Calculated properties

Crystal; Space group; System; Method; Result
ZrTiN; Pmmn, No. 59; -; r²SCAN; "theoretical density 5.86 g/cm^3; E_hull (compound itself excluded from the hull) 73 meV/atom; E_coh per atom 6.40 eV atom⁻¹; total DOS at the Fermi energy 0.61 per eV per atom"
BaZn2(AsO4)2; P21/c, No. 14; arsenic vacancy, 4e site at (0.06, 0.09, 0.74), most favorable growth conditions for the defect; r2SCAN with HSE06 band edges; "defect formation energy of the -3 charge state for EF at the valence band edge 16.51 eV; defect formation energy of the -4 charge state for EF at the valence band edge 22.13 eV; defect formation energy of the -5 charge state for EF at the valence band edge 27.27 eV"
In2Sn5; R-3m, No. 166; -; r²SCAN; "intensity reflection coefficient at 450 nm 89 %; intensity reflection coefficient at 550 nm 87 %; intensity reflection coefficient at 633 nm 84 %; intensity reflection coefficient at 650 nm 85 %"
MoRh; P21/m, No. 11; -; HSE06; "electronic DOS in a window of about ±0.2 eV centered on the Fermi energy 0.621 states/eV per atom; average Fermi velocity 6.197 10⁵ m/s"